## rhombohedral potassium scandium neptunium sulfide K₄ScNp₃S₈ [No. 166]
r2SCAN+rVV10 results
E_form: -1.96 eV atom⁻¹

## BaCuSe2 [P21/c]
HSEsol results
E_form: -1.25 eV atom⁻¹

## Zr2Nb4Ga3C3 [C2/c]
r²SCAN results
E_form: -0.71 eV atom⁻¹

## monoclinic Hg₂C₂S₃I₄ [No. 14]
r2SCAN+rVV10 results
E_form: -0.04 eV atom⁻¹

## trigonal cesium thallium manganese bromide Cs₃TlMn₂Br₉ [No. 164]
r2SCAN+U+rVV10 results
E_form: -1.49 eV atom⁻¹

## ZnSi₀.₅Sn₀.₅P₂ [No. 122], random substitutional alloy
r²SCAN results
E_form: -0.32 eV atom⁻¹

## Fr2NaAs [P63/mmc]
r2SCAN+rVV10 results
E_form: -0.44 eV atom⁻¹

## monoclinic sodium cerium cadmium sulfide Na₃Ce₂CdS₆ [No. 12]
r²SCAN results
E_form: -1.72 eV atom⁻¹

## Na3PuI6 [C2]
r2SCAN+rVV10 results
E_form: -1.44 eV atom⁻¹

## orthorhombic Sc-Ru-Ga compound ScRuGa [No. 74]
r²SCAN results
E_form: -0.63 eV atom⁻¹

## monoclinic KScTe₂O₈ [No. 15]
r²SCAN results
E_form: -1.81 eV atom⁻¹

## orthorhombic Zr-Ir-Ga compound Zr₂Ir₂Ga [No. 71]
r²SCAN results
E_form: -0.88 eV atom⁻¹

## CoAlSi [F-43m]
HSE results
remark: doubtful: it includes the strain energy of another functional's geometry
E_form: -0.22 eV atom⁻¹

## LiCa2Si3 [Fmmm]
r²SCAN results
E_form: -0.49 eV atom⁻¹

## Cu5GaAl2 [I4/mmm]
r²SCAN results
E_form: -0.16 eV atom⁻¹

## triclinic C₁₂H₁₀N₂O₇S₂Zn₂ [No. 2]
r2SCAN+rVV10 results
E_form: -0.50 eV atom⁻¹

## triclinic W-Ni-Cu compound W₂NiCu [No. 1]
r²SCAN results
E_form: 0.03 eV atom⁻¹

## orthorhombic sodium tin oxide Na₄SnO₄ [No. 63]
r²SCAN results
E_form: -1.69 eV atom⁻¹

## tetragonal magnesium mercury cadmium telluride MgHg₂Cd₂Te₅ [No. 119]
r2SCAN+rVV10 results
E_form: -0.47 eV atom⁻¹

## tetragonal calcium nickel ruthenium silicide Ca₂NiRuSi₂ [No. 115]
r²SCAN results
E_form: -0.64 eV atom⁻¹

## inverse Heusler Ti₂FeGa [No. 216]
GGA-PBEsol results
E_form: -0.27 eV atom⁻¹

## MgMoRu2 [P4/mmm]
optB88-vdW results
remark: doubtful: it includes the strain energy of another functional's geometry
E_form: -0.08 eV atom⁻¹

## Hf10Ga6C [P-31m]
r²SCAN results
E_form: -0.63 eV atom⁻¹

## tetragonal Ba-Ru-Ga-Al compound BaRuGa₂Al [No. 123]
r²SCAN results
E_form: -0.51 eV atom⁻¹